Computed values

## PbCdP2Se6 (P2_1, no. 4)
r²SCANh results
net moment per formula unit: 0.00 μB

## AgScF4 (P21/c)
r²SCAN+rVV10 results
net moment per formula unit: 0.00 μB